First-principles data

Q: What does DFT (PBEsol) give for Ca2TiNbO6 [P4/mmm]?
A: The unit cell volume (10 atoms) is 120.4 Å³ and the volume per atom is 12.04 Å³.

Task: estimate the r2SCANh result for triclinic Ag32O16N15S8Cl [P1].
Answer: unit cell volume 1107 Å³ and number of atoms in the cell 72

Task: estimate the r2SCAN meta-GGA result for V [Im-3m].
Answer: unit cell volume 26.63 Å³ and number of atoms in the cell 2

Q: What does optB86b-vdW give for trigonal CsNaMg8Sb2Te6 [P-3m1]?
A: The unit cell volume is 599.4 Å³ and the number of atoms in the cell is 18.

Q: What does N12 give for orthorhombic BaS2 [Immm]?
A: The unit cell volume (Z = 2) is 177.8 Å³ and the volume per atom is 29.64 Å³.

Task: estimate the PET-MAD-S 1.6 (machine-learned potential) result for tetragonal Sc6PdAuIn4 [I4/mmm].
Answer: unit cell volume 507.8 Å³ and number of atoms in the cell 24

Q: What does SevenNet-l3i5 (machine-learned potential) give for tetragonal Zn2TiMnO6 [P4/mmm]?
A: The unit cell volume (10 atoms) is 110.5 Å³ and the volume per atom is 11.05 Å³.

Task: estimate the r2SCAN meta-GGA result for rhombohedral Y2FeOs3 [R-3m].
Answer: unit cell volume (hexagonal axes, Z = 3) 316.1 Å³

Task: estimate the r2SCAN+rVV10 result for monoclinic Ca3GeI2 [C2/m].
Answer: unit cell volume (Z = 4) 785.5 Å³

Task: estimate the DFT (PBEsol) result for orthorhombic MnGa4 [Pnnm] (remark: not the ground state).
Answer: unit cell volume 171.0 Å³ and number of formula units Z 2

Q: What does DFT (PBEsol) give for Ca2NiPtGa [Cm]?
A: The unit cell volume is 196.6 Å³ and the number of atoms in the cell is 10.

Task: estimate the GFN1-xTB (tight binding) result for rhombohedral InAlPAs [R3m].
Answer: unit cell volume (hexagonal axes) 284.1 Å³ and number of formula units Z 3